Within r2SCAN+rVV10 and r2SCAN, W2MoSe6 in P3m1 is found to have a Fröhlich electron-phonon coupling parameter for holes of 0.026, an E_bind of the hole polaron of 0.89 meV, a hole effective mass including the polaron correction of 1.0 m_0 and an average ħω_LO of 34 meV.

Within r2SCAN+rVV10 and r2SCAN, yttrium chloride in C2/m is found to have a Fröhlich electron-phonon coupling parameter for holes of 5.41, an E_bind of the hole polaron of 191 meV and an average ħω_LO of 32 meV.

Within r2SCAN, Pr2O2(CN2) in P-3m1 is found to have a Fröhlich electron-phonon coupling parameter for holes of 5.40, an E_bind of the hole polaron of 351 meV, a hole effective mass including the polaron correction of 22 m_0 and an average ħω_LO of 60 meV.

Within r2SCAN, LaAgO3 in Pbcm is found to have a Fröhlich electron-phonon coupling parameter for holes of 2.86, an E_bind of the hole polaron of 137 meV and a hole effective mass including the polaron correction of 4.3 m_0.

Dy(SeO3)Cl in Pnma was studied in r2SCAN, where its Fröhlich electron-phonon coupling parameter for holes equals 7.21 and its average ħω_LO equals 43 meV.

sodium thiosulfate in P21/c was studied in r2SCAN, where its Fröhlich electron-phonon coupling parameter for holes equals 15.5 and its average ħω_LO equals 39 meV.

antimony telluride in P-3m1 was studied in r2SCAN+rVV10 and r2SCAN, where its Fröhlich electron-phonon coupling parameter for holes equals 0.270, its E_bind of the hole polaron equals 4.4 meV, its hole effective mass including the polaron correction equals 0.18 m_0 and its average ħω_LO equals 16 meV.

Within r2SCAN, ordered Ge0.1875Si0.8125 in P1 is found to have a Fröhlich electron-phonon coupling parameter for holes of 0.001, an E_bind of the hole polaron of 0.020 meV, a hole effective mass including the polaron correction of 0.28 m_0 and an average ħω_LO of 19 meV.

SrTi4(AsO4)6 in R-3 was studied in r2SCAN, where its Fröhlich electron-phonon coupling parameter for holes equals 13.6 and its average ħω_LO equals 68 meV.

Within r2SCAN, TiSn4O10 in P-1 is found to have a Fröhlich electron-phonon coupling parameter for holes of 2.87, an E_bind of the hole polaron of 225 meV, a hole effective mass including the polaron correction of 3.0 m_0 and an average ħω_LO of 75 meV.

Within r2SCAN, Bi2P4O13 in C2/c is found to have a Fröhlich electron-phonon coupling parameter for holes of 8.45 and an average ħω_LO of 50 meV.

GaSiAsTe in P3m1 was studied in r2SCAN+rVV10 and r2SCAN, where its Fröhlich electron-phonon coupling parameter for holes equals 0.129, its E_bind of the hole polaron equals 3.8 meV, its hole effective mass including the polaron correction equals 0.24 m_0 and its average ħω_LO equals 29 meV.

Within r2SCAN+rVV10 and r2SCAN, AgC12N2H8Cl in C2 is found to have a Fröhlich electron-phonon coupling parameter for holes of 2.57, an E_bind of the hole polaron of 48 meV, a hole effective mass including the polaron correction of 3.4 m_0 and an average ħω_LO of 19 meV.

Within r2SCAN, BaCa6V4O17 in R-3m is found to have a Fröhlich electron-phonon coupling parameter for holes of 19.8 and an average ħω_LO of 42 meV.

Mg2MoO4(SeO3) in P21 was studied in r2SCAN, where its Fröhlich electron-phonon coupling parameter for holes equals 4.25, its E_bind of the hole polaron equals 285 meV, its hole effective mass including the polaron correction equals 7.4 m_0 and its average ħω_LO equals 63 meV.